[DFT-r2SCAN] Ca6Au2Ga (space group Fmmm): average Bader volume per Ca atom = 19.0 Å^3, average Bader volume per Au atom = 53.0 Å^3, average Bader volume per Ga atom = 48.0 Å^3